First-principles data

When the Na (100)/GaP (110) interface is calculated with r2SCAN+rVV10 with HSE06 band edges (remark: this method failed a lab check: a barrier's change between two metals on one substrate), the electron barrier is 1.54 eV and the hole barrier is 0.677 eV. As measured, Na on GaP has a Schottky barrier for holes of 1.1 eV ((110) face, laterally homogeneous, image-force corrected, I/V).

We ran r2SCAN with hybrid band edges on Ga0.8Al0.2O1.5 on a 4H-SiC substrate (remark: a learned potential made the glass; this method failed a lab check: barrier for electrons) and found that its electron barrier is -0.84 eV.